First-principles data

## YTiIr2Al(1 0 0) surface [I-4m2, No. 119], t_film = 4.0 Å
PBEsol+DMFT results
coefficient of the T-linear term in the electronic heat capacity: 10.335 mJ/(mol K²)

## Cu3MgFe4O12 [Im-3]
r2SCAN+U results
energy above the convex hull: 108 meV per atom
total density of states (TDOS) at E_F: 0.19 per eV per atom
γ_bare: 9.2 mJ/(mol K²)
density: 5.37 g cm⁻³

## Mn3Sn2 [Pnma]
r2SCAN results
molar heat capacity at constant volume at 50 K: 41.5 J/(mol K)
molar heat capacity at constant volume at 100 K: 85.5 J/(mol K)
molar heat capacity at constant volume at 200 K: 112.5 J/(mol K)
molar heat capacity at constant volume at 298 K: 119.0 J/(mol K)
molar heat capacity at constant volume at 600 K: 123.0 J/(mol K)
molar heat capacity at constant volume at 1000 K: 124.0 J/(mol K)

## TiRuPtAl [P4mm, No. 99]
PBEsol results
standard entropy at 298.15 K: 124.84 J/(mol K)

## Mg4NiGa [C2/c]
r2SCAN results
energy above the convex hull: 71 meV per atom
E_coh: 2.51 eV atom⁻¹
total density of states (TDOS) at E_F: 0.36 per eV per atom
γ_bare: 5.16 mJ/(mol K²)
density: 3.31 g cm⁻³

## Ta6Cr7 [R-3m, No. 166]
r2SCAN results
energy above the convex hull: 63 meV per atom
E_coh: 5.49 eV atom⁻¹
total density of states (TDOS) at E_F: 0.79 per eV per atom
γ_bare: 24.2 mJ/(mol K²)
density: 12.72 g cm⁻³
ΔH_f (incl. SOC): 0.053 eV atom⁻¹

## BaCu2Sn [P63/mmc, No. 194]
r2SCAN results
energy above the convex hull: 138 meV per atom
E_coh: 3.56 eV atom⁻¹
total density of states (TDOS) at E_F: 0.36 per eV per atom
γ_bare: 3.36 mJ/(mol K²)
density: 6.40 g cm⁻³
ΔH_f (incl. SOC): -0.285 eV atom⁻¹

## Zr2AlGe [P21/m, No. 11]
r2SCAN results
energy above the convex hull: 24 meV per atom
E_coh: 5.48 eV atom⁻¹
total density of states (TDOS) at E_F: 0.44 per eV per atom
γ_bare: 4.16 mJ/(mol K²)
density: 6.08 g cm⁻³

## Sc2IrO5 [C2/c, No. 15]
PET-OMat, harmonic, at constant volume, on a structure that the potential relaxed and DFT didn't results
MLIP harmonic C_V(298 K): 154.4 J/(mol K)

## Pd5CdSb [P4/mmm, No. 123]
r2SCAN, harmonic results
edge wavenumber ratio ν_high/ν_low for the first gap in the r2SCAN lattice vibration spectrum (1 in the absence of a gap): 1
ZPVE (r²SCAN): 24.1 meV per atom
r2SCAN vibrational entropy at 298 K: 274.4 J/(mol K)

## YCrO3 (yttrium orthochromite) [Pnma, No. 62]
r2SCAN+U results
molar heat capacity at constant volume at 50 K: 9.0 J/(mol K)
molar heat capacity at constant volume at 100 K: 32.0 J/(mol K)
molar heat capacity at constant volume at 200 K: 72.5 J/(mol K)
molar heat capacity at constant volume at 298 K: 94.5 J/(mol K)
molar heat capacity at constant volume at 600 K: 115.5 J/(mol K)
molar heat capacity at constant volume at 1000 K: 121.5 J/(mol K)

## Au2InSb [Pm, No. 6]
r2SCAN results
energy above the convex hull: 43 meV per atom
E_coh: 3.07 eV atom⁻¹
total density of states (TDOS) at E_F: 0.39 per eV per atom
γ_bare: 3.64 mJ/(mol K²)
density: 11.85 g cm⁻³
ΔH_f (incl. SOC): -0.124 eV atom⁻¹